Calculated properties

compound & space group & case & method & result \\
\hline
La₆NiRuIn₂ & R3̄ & - & r2SCAN & energy above hull (E_hull) 66 meV per atom; cohesive energy 4.33 eV per atom; DOS at the Fermi level 0.83 per eV per atom; band value of the electronic specific heat coefficient 19.6 mJ/(mol K²); crystallographic density D_x 6.39 g/cc \\
BaMo₂O₄(PO₄)₂ & P2₁/c & element: Ba & r2SCAN, harmonic & ω_upper/ω_lower of the lowest phonon gap (r2SCAN, 1 if none) 1.08; DFT-r2SCAN zero point energy 85.9 meV per atom; phonon entropy at 298 K calculated with r2SCAN 309 J/(mol K); mean vibration frequency of barium atoms with the r²SCAN meta-GGA 85 cm^-1; ⟨F⟩_Ba (r²SCAN) 76 N/m; r2SCAN rms vibrational amplitude of Ba per Cartesian direction at 0 K 0.0416 angstrom \\
AgNTe₂ & Cmmm & - & r2SCAN+rVV10 & energy above hull (E_hull) 105 meV per atom; cohesive energy 3.18 eV per atom; DOS at the Fermi level 0.32 per eV per atom; band value of the electronic specific heat coefficient 3.00 mJ/(mol K²); crystallographic density D_x 5.15 g/cc; formation energy with SOC 0.058 eV per atom \\
MgZn₂S₃ & Imm2 & - & r2SCAN & vibrational entropy at 50 K 15.6 J/(mol K); vibrational entropy at 100 K 50.4 J/(mol K); vibrational entropy at 200 K 117.0 J/(mol K); vibrational entropy at 298 K 168.0 J/(mol K); vibrational entropy at 600 K 265.8 J/(mol K); vibrational entropy at 1000 K 341.4 J/(mol K) \\
CaCoNb₂N₄ & Cmcm & - & r2SCAN & energy above hull (E_hull) 46 meV per atom; cohesive energy 5.90 eV per atom; DOS at the Fermi level 0.10 per eV per atom; band value of the electronic specific heat coefficient 2.00 mJ/(mol K²); crystallographic density D_x 6.31 g/cc \\
ScZnSi & Pnma & - & r2SCAN & energy above hull (E_hull) 12 meV per atom; cohesive energy 3.98 eV per atom; DOS at the Fermi level 0.56 per eV per atom; band value of the electronic specific heat coefficient 3.93 mJ/(mol K²); crystallographic density D_x 4.65 g/cc \\
ScNb5 & Cmmm & - & r2SCAN & energy above hull (E_hull) 104 meV per atom; cohesive energy 5.93 eV per atom; DOS at the Fermi level 1.22 per eV per atom; band value of the electronic specific heat coefficient 17.28 mJ/(mol K²); crystallographic density D_x 7.50 g/cc \\
Co2AlSi & P4/mmm & - & PBEsol+DMFT & Sommerfeld coefficient γ 21.844 mJ/(mol K²) \\
MoCrGaC & P6₃mc & - & r2SCAN & energy above hull (E_hull) 3 meV per atom; cohesive energy 5.03 eV per atom; DOS at the Fermi level 0.36 per eV per atom; band value of the electronic specific heat coefficient 3.40 mJ/(mol K²); crystallographic density D_x 7.53 g/cc \\
Tm₂In₃ & Fdd2 & temperature: melting, phases: both & ab initio molecular dynamics (r2SCAN, at a learned potential's melting point) & latent heat of melting from ab initio MD 71.0 kJ/mol; solid-to-liquid volumetric change at the melting point 5.3 %; DFT-MD liquid density ρ_L at the computed T_m 8.09 g/cc; liquid-phase diffusion constant ⟨D⟩ averaged over all atoms at the computed melting point, from DFT-MD 0.5 10⁻⁵ cm²/s; electronic DOS at E_F of the melt from ab initio molecular dynamics at the calculated melting temperature 0.65 per eV and atom; mean atomic volume of the crystal at the computed melting point from first-principles molecular dynamics 26.60 Å^3/atom \\
XA-type Fe₂CoSi & - & - & r2SCAN & energy above hull (E_hull) 13 meV per atom; cohesive energy 5.00 eV per atom; DOS at the Fermi level 0.56 per eV per atom; band value of the electronic specific heat coefficient 5.24 mJ/(mol K²); crystallographic density D_x 7.65 g/cc \\
Co₃Al₃Si₄ & Im3̄m & - & r2SCAN+DMFT at 600 K with a fixed double counting & magnetic-ion contribution to the states at the poorer edge of the DMFT gap (0 if there is no gap or a wide band sets it) 0.00 %; electronic heat capacity coefficient by DMFT 6.5 mJ/(mol K²) \\